First-principles data

Formula & Space group & System & Functional & Np isomer shift relative to NpAl$_{2}$ [mm/s] \\
\hline
CoKNpS$_{3}$ & P2$_{1}$/m, monoclinic & Np-237 Moessbauer spectrometry & r2SCAN & 5 \\
MnNp$_{2}$Rb$_{3}$Te$_{6}$ & C2/m, monoclinic & Np-237 Moessbauer spectrometry & r²SCAN+rVV10 & 15 \\